Q: What does r²SCAN+rVV10 give for Cs3Sn4Br12 (cesium tin bromide) (space group Im-3m)?
A: The electric field gradient Vzz at Cs is 0.59 ×10²¹ V/m², the Cs quadrupolar asymmetry parameter ηQ is 0.25, the Cs quadrupolar coupling magnitude is 0.049 MHz, the max. NQR freq. (Cs) is 0.010 MHz, the electric field gradient Vzz at Sn is 1.25 ×10²¹ V/m² and the Sn quadrupolar asymmetry parameter ηQ is 0.00.

Task: estimate the r2SCAN result for ZrRuPtIn intermetallic (space group I-4m2).
Answer: electric field gradient Vzz at In 1.23 ×10²¹ V/m², In quadrupolar asymmetry parameter ηQ 0.00, In quadrupolar coupling magnitude 22.9 MHz and max. NQR freq. (In) 3.82 MHz

Q: What does r2SCAN give for RaSrTa2O7 (radium strontium tantalum oxide) (space group Immm)?
A: The electric field gradient Vzz at Ra is -39.9 ×10²¹ V/m², the Ra quadrupolar asymmetry parameter ηQ is 0.27, the electric field gradient Vzz at Ta is -16.3 ×10²¹ V/m², the Ta quadrupolar asymmetry parameter ηQ is 0.40, the Ta quadrupolar coupling magnitude is 1251 MHz and the max. NQR freq. (Ta) is 264 MHz.

Q: What does r²SCAN+rVV10 give for C17H19IrOS (space group P-1)?
A: The electric field gradient Vzz at O is -14.7 ×10²¹ V/m², the O quadrupolar coupling magnitude is 9.08 MHz, the max. NQR freq. (O) is 2.71 MHz, the electric field gradient Vzz at S is -11.6 ×10²¹ V/m² and the S quadrupolar asymmetry parameter ηQ is 0.99.

Task: estimate the r2SCAN result for ZrPt6Zn intermetallic (space group P4/mmm).
Answer: electric field gradient Vzz at Zr -0.55 ×10²¹ V/m², Zr quadrupolar asymmetry parameter ηQ 0.00, Zr quadrupolar coupling magnitude 2.34 MHz, max. NQR freq. (Zr) 0.702 MHz, electric field gradient Vzz at Zn 0.44 ×10²¹ V/m² and Zn quadrupolar asymmetry parameter ηQ 0.00

Task: estimate the r2SCAN result for Li2(SH)(SeH) (space group Pm).
Answer: electric field gradient Vzz at Li 0.026 ×10²¹ V/m², Li quadrupolar asymmetry parameter ηQ 0.58, Li quadrupolar coupling magnitude 0.026 MHz, max. NQR freq. (Li) 0.013 MHz, electric field gradient Vzz at Se 40.5 ×10²¹ V/m² and Se quadrupolar asymmetry parameter ηQ 0.10

Task: estimate the r2SCAN result for Pr3SiN3Se2 (space group R-3).
Answer: electric field gradient Vzz at Si 1.28 ×10²¹ V/m² and Si quadrupolar asymmetry parameter ηQ 0.77

Q: What does r2SCAN give for PdAs3 (space group Im-3)?
A: The electric field gradient Vzz at As is 8.04 ×10²¹ V/m², the As quadrupolar asymmetry parameter ηQ is 0.88, the As quadrupolar coupling magnitude is 60.5 MHz and the max. NQR freq. (As) is 34.0 MHz.

Task: estimate the r2SCAN result for Ba2Sr2Ga3 intermetallic (space group C2/m).
Answer: electric field gradient Vzz at Ba 7.97 ×10²¹ V/m², Ba quadrupolar asymmetry parameter ηQ 0.58, Ba quadrupolar coupling magnitude 45.5 MHz, max. NQR freq. (Ba) 24.0 MHz, electric field gradient Vzz at Sr 1.97 ×10²¹ V/m² and Sr quadrupolar asymmetry parameter ηQ 0.83

Q: What does r2SCAN give for CeRu4B4 (cerium ruthenium boride) (space group I4_1/acd)?
A: The electric field gradient Vzz at Ru is -5.05 ×10²¹ V/m², the Ru quadrupolar asymmetry parameter ηQ is 0.84, the Ru quadrupolar coupling magnitude is 56.1 MHz, the max. NQR freq. (Ru) is 15.2 MHz, the electric field gradient Vzz at B is 0.41 ×10²¹ V/m² and the B quadrupolar asymmetry parameter ηQ is 0.61.

Q: What does r2SCAN give for Mg2AgIn intermetallic (space group I4/mmm)?
A: The electric field gradient Vzz at Mg is 0.25 ×10²¹ V/m², the Mg quadrupolar asymmetry parameter ηQ is 0.00, the Mg quadrupolar coupling magnitude is 1.20 MHz, the max. NQR freq. (Mg) is 0.360 MHz, the electric field gradient Vzz at Ag is 2.18 ×10²¹ V/m² and the Ag quadrupolar asymmetry parameter ηQ is 0.00.

Q: What does r²SCAN+U give for MnSnO(PO4) (space group P-1)?
A: The electric field gradient Vzz at P is -1.95 ×10²¹ V/m² and the P quadrupolar asymmetry parameter ηQ is 0.91.